formula	symmetry	method	result
triclinic C4H12FeN10S4	#2	r2SCAN+rVV10	electron density of states mass 5.7 m_e; effective density of conduction states at 300 K 3.4e+20 per cm³; distance to the next conduction band 0.47 eV; hole mass 7.6 m_e; hole density of states mass 6.6 m_e; effective density of valence states at 300 K 4.3e+20 per cm³
triclinic C10H9BrN4S	#2	r2SCAN+rVV10	electron density of states mass 5.7 m_e; effective density of conduction states at 300 K 3.4e+20 per cm³; distance to the next conduction band 0.00 eV; hole mass 8.0 m_e; hole density of states mass 9.2 m_e; effective density of valence states at 300 K 7e+20 per cm³
rhombohedral RbGdSeS	#160	r2SCAN+rVV10	electron density of states mass 1.1 m_e; effective density of conduction states at 300 K 3e+19 per cm³; distance to the next conduction band of its spin 0.26 eV; hole mass 0.92 m_e; hole density of states mass 1.7 m_e; effective density of valence states at 300 K 5.6e+19 per cm³
C16H22O14P4Pr2	P-1	r2SCAN+rVV10	electron density of states mass 2.9 m_e; effective density of conduction states at 300 K 1.2e+20 per cm³; distance to the next conduction band 0.30 eV; hole mass 3.9 m_e; hole density of states mass 5.4 m_e; effective density of valence states at 300 K 3.1e+20 per cm³
trigonal Al2VF9	#164	r2SCAN+U	electron density of states mass 9.0 m_e; effective density of conduction states at 300 K 6.8e+20 per cm³; distance to the next conduction band of its spin 1.96 eV; distance to the conduction bottom of the other spin 1.27 eV; hole mass 15 m_e; hole density of states mass 17 m_e
C9H10AsNO4	P-1	r2SCAN+rVV10	electron density of states mass 5.0 m_e; effective density of conduction states at 300 K 2.8e+20 per cm³; distance to the next conduction band 0.09 eV; hole mass 17 m_e; hole density of states mass 14 m_e; effective density of valence states at 300 K 1.4e+21 per cm³
K3Bi2(PO4)3	C2/c	r2SCAN	electron density of states mass 2.9 m_e; effective density of conduction states at 300 K 1.2e+20 per cm³; distance to the next conduction band 0.00 eV; hole mass 6.1 m_e; hole density of states mass 7.4 m_e; effective density of valence states at 300 K 5.1e+20 per cm³
orthorhombic BaYCuSe3	#63	r2SCAN+rVV10	electron density of states mass 0.63 m_e; effective density of conduction states at 300 K 1.3e+19 per cm³; distance to the next conduction band 0.47 eV; hole mass 0.74 m_e; hole density of states mass 0.81 m_e; effective density of valence states at 300 K 1.8e+19 per cm³
monoclinic TlAlGeS3	#11	r2SCAN	electron density of states mass 1.5 m_e; effective density of conduction states at 300 K 4.6e+19 per cm³; distance to the next conduction band 0.00 eV; hole mass 0.55 m_e; hole density of states mass 1.0 m_e; effective density of valence states at 300 K 2.6e+19 per cm³
Mn3Sc3Se8	R-3m	r2SCAN	electron density of states mass 1.9 m_e; effective density of conduction states at 300 K 6.4e+19 per cm³; distance to the next conduction band of its spin 1.24 eV; hole mass 1.4 m_e; hole density of states mass 2.1 m_e; effective density of valence states at 300 K 7.6e+19 per cm³
monoclinic Li3YAc2Se6	#12	r2SCAN+rVV10	electron density of states mass 1.0 m_e; effective density of conduction states at 300 K 2.7e+19 per cm³; distance to the next conduction band 0.15 eV; hole mass 0.70 m_e; hole density of states mass 1.9 m_e; effective density of valence states at 300 K 6.7e+19 per cm³
monoclinic Na3Cr2TiSe6	#12	r2SCAN	electron density of states mass 1.8 m_e; effective density of conduction states at 300 K 6e+19 per cm³; distance to the next conduction band of its spin 0.09 eV; distance to the conduction bottom of the other spin 0.44 eV; hole mass 1.4 m_e; hole density of states mass 1.1 m_e
monoclinic C10H12S3	#12	r2SCAN+rVV10	electron density of states mass 7.1 m_e; effective density of conduction states at 300 K 4.7e+20 per cm³; distance to the next conduction band 0.02 eV; hole mass 6.9 m_e; hole density of states mass 5.6 m_e; effective density of valence states at 300 K 3.3e+20 per cm³
monoclinic Cs2GeSe3	#12	r2SCAN+rVV10	electron density of states mass 1.8 m_e; effective density of conduction states at 300 K 6.2e+19 per cm³; distance to the next conduction band 0.38 eV; hole mass 2.1 m_e; hole density of states mass 2.2 m_e; effective density of valence states at 300 K 8e+19 per cm³
Li4Ba3As4	Immm	r2SCAN	electron density of states mass 1.4 m_e; effective density of conduction states at 300 K 4.2e+19 per cm³; distance to the next conduction band 1.00 eV; hole mass 0.43 m_e; hole density of states mass 0.67 m_e; effective density of valence states at 300 K 1.4e+19 per cm³
monoclinic Li4InTaO6	#5	r2SCAN	electron density of states mass 1.3 m_e; effective density of conduction states at 300 K 3.6e+19 per cm³; distance to the next conduction band 0.78 eV; hole mass 2.4 m_e; hole density of states mass 5.4 m_e; effective density of valence states at 300 K 3.1e+20 per cm³
orthorhombic Mn2OF3	#74	r2SCAN+U	electron density of states mass 0.98 m_e; effective density of conduction states at 300 K 2.4e+19 per cm³; distance to the next conduction band of its spin 0.62 eV; distance to the conduction bottom of the other spin 2.59 eV; hole mass 2.2 m_e; hole density of states mass 4.0 m_e
tetragonal SrCr2PaO8	#119	r2SCAN+U	electron density of states mass 4.0 m_e; effective density of conduction states at 300 K 2e+20 per cm³; distance to the next conduction band of its spin 1.09 eV; distance to the conduction bottom of the other spin 0.75 eV; hole mass 3.9 m_e; hole density of states mass 2.6 m_e
tetragonal ordered AlAs0.5P0.5	#115	r2SCAN	electron density of states mass 0.32 m_e; effective density of conduction states at 300 K 4.4e+18 per cm³; distance to the next conduction band 0.46 eV; hole mass 0.54 m_e; hole density of states mass 1.7 m_e; effective density of valence states at 300 K 5.4e+19 per cm³
Na(C2H5O2N)(NO3)	Cc	r2SCAN	electron density of states mass 6.2 m_e; effective density of conduction states at 300 K 3.9e+20 per cm³; distance to the next conduction band 0.00 eV; hole mass 3.9 m_e; hole density of states mass 6.6 m_e; effective density of valence states at 300 K 4.2e+20 per cm³
monoclinic Li2MgHfSe4	#10	r2SCAN	electron density of states mass 1.1 m_e; effective density of conduction states at 300 K 2.9e+19 per cm³; distance to the next conduction band 1.55 eV; hole mass 0.79 m_e; hole density of states mass 1.7 m_e; effective density of valence states at 300 K 5.4e+19 per cm³
monoclinic Ca2RuP4	#14	r2SCAN	electron density of states mass 0.74 m_e; effective density of conduction states at 300 K 1.6e+19 per cm³; distance to the next conduction band 0.87 eV; hole mass 0.73 m_e; hole density of states mass 0.99 m_e; effective density of valence states at 300 K 2.5e+19 per cm³
triclinic C4H6F4Li2N2O11S4	#2	r2SCAN+rVV10	electron density of states mass 17 m_e; effective density of conduction states at 300 K 1.7e+21 per cm³; distance to the next conduction band 0.00 eV; hole density of states mass 24 m_e; effective density of valence states at 300 K 2.9e+21 per cm³; distance to the next valence band 0.00 eV
monoclinic VOF2	#14	r2SCAN+U	electron density of states mass 7.2 m_e; effective density of conduction states at 300 K 4.9e+20 per cm³; distance to the next conduction band of its spin 0.02 eV; hole mass 16 m_e; hole density of states mass 28 m_e; effective density of valence states at 300 K 3.8e+21 per cm³